DFT results

| crystal | symmetry | system | theory | volume occupied by a single inserted Cu atom [Å3] | difference in total cell magnetic moment (with minus without one interstitial Cu atom) [Bohr magnetons] |
|---|---|---|---|---|---|
| Al4 In2 O9 | P-3c1 | copper in an interstitial position (Cu_i) | r²SCAN | 21.7 | 0.00 |